{"formula": "ScMnSi", "sg": "P-62m", "xc": "DFT-r2SCAN", "total magnetic moment [μB per formula unit]": 0.00}
{"formula": "CoIn(BO3)2", "sg": "R-3", "xc": "r2SCAN+U", "total magnetic moment [μB per formula unit]": 0.00}
{"formula": "MnPd2O6", "sg": "P-31m", "xc": "B3PW91", "total magnetic moment [μB per formula unit]": 3.00}
{"formula": "Mn2SeTe", "sg": "P-4m2", "xc": "DFT-PBEsol", "remark": "not the ground state", "total magnetic moment [μB per formula unit]": 9.66}
{"formula": "Rb4RuO4", "sg": "C2/m", "xc": "r2SCAN+D3(BJ)-ATM", "remark": "other calculations of this phase find no net moment", "total magnetic moment [μB per formula unit]": 2.00}
{"formula": "KPd3H", "sg": "Pm-3m", "xc": "r2SCAN+rVV10", "total magnetic moment [μB per formula unit]": 0.00}
{"formula": "BiSc2O5", "sg": "Pc", "xc": "r2SCAN+rVV10", "total magnetic moment [μB per formula unit]": 0.00}
{"formula": "strontium hexahydroxocuprate(II)", "sg": "P21/c", "xc": "DFT-r2SCAN", "total magnetic moment [μB per formula unit]": 0.00}